Within DFT-PBEsol, CdMgZn₄O₆ in R3, #146 is found to have a cell volume (hexagonal axes) of 450.1 Å³, a number of atoms in the cell of 36 and a volume per atom of 12.50 Å³.
Sn5CdO6 in Pm was studied in PBE+D3(BJ), where its cell volume (Z = 1) equals 208.1 Å³.
Within DFT-r2SCAN, Na₆AuCuO₄ in Cmmm, #65 is found to have a cell volume (48 atoms) of 826.4 Å³.
Hf₂SiP₃ in P4̄m2, #115 was studied in DFT-r2SCAN, where its cell volume equals 98.43 Å³, its number of atoms in the cell equals 6 and its volume per atom equals 16.40 Å³.
Within revPBE, PdNi₂ in P3̄m1, #164 is found to have a cell volume (3 atoms) of 38.59 Å³ and a volume per atom of 12.86 Å³.
Within DFT (LDA), Pt₁₀Au₃Hg₂B₂ in P31m, #157 is found to have a cell volume of 250.8 Å³ and a number of formula units Z of 1.
Within PET-MAD-S 1.6 (machine-learned potential), FrCsBr₂Cl₂ in P1̄, #2 is found to have a cell volume (Z = 2) of 495.9 Å³.
Within r2SCAN+U, NaMnFeO4 in Pc is found to have a cell volume (Z = 2) of 168.4 Å³.